DFT results

Task: estimate the DFT-PBEsol result for Ni2Rh2AsP (P4mm).
Answer: unit cell volume (6 atoms) 73.71 Å³ and volume per atom 12.29 Å³

Q: What does MS0 give for M-TaYO4 (C2/c)?
A: The cell volume V is 296.5 Å³, the number of atoms in the cell is 24 and the volume per atom is 12.36 Å³.

Q: What does PET-OMat-S (machine-learned potential) give for Al2GaIrSc3Ge2 (Amm2)?
A: The conventional cell volume is 318.8 Å³ and the number of formula units Z is 2.

Q: What does DFT-PBEsol give for Al2Ga2PSb2As (Pmm2)?
A: The volume of the conventional unit cell is 200.4 Å³ and the number of formula units Z is 1.